HSE06+D3(BJ) predicts that XeC2O4F2 in C2/m has a calculated band gap of 4.85 eV.

r2SCAN with HSE06 band edges predicts that interstitial sulfur (S_{i}) in Mg6Se5S in C2/m (optimal growth conditions for forming the defect) (remark: further charges may be stable) has a formation energy with Fermi level in mid gap of 1.81 eV.

r²SCAN gives Ta3Fe7NiPt in P3m1 a shear modulus of 85 GPa and a Young's modulus of 221 GPa.

r²SCAN predicts that RaPb4Se5 in Immm has a r2SCAN gap without the coupling of 1.31 eV.

r²SCAN gives CaMoO4 in I41/amd a strongest infrared line of 837 cm-1, a strongest infrared line's intensity of 1920 km/mol, a total infrared intensity of 3840 km/mol and a highest polar longitudinal frequency of 949 cm-1.

HSE gives CdZn4Se2Te3 in R3m a volume of 27.8 Å³/atom.

HSE predicts that the (001) surface of Ruddlesden-Popper Ba2ZrO4 in I4/mmm (ending in O over Ba, from the bulk band edges) has a surface ionization energy of 4.61 eV.

Experiment gives Fe2O3 (R-3c) a formation enthalpy of -196.5 kcal/mol (hematite, 298 K). r2SCAN0 gives alpha-diiron trioxide in R-3c a formation energy of -2.06 eV/atom.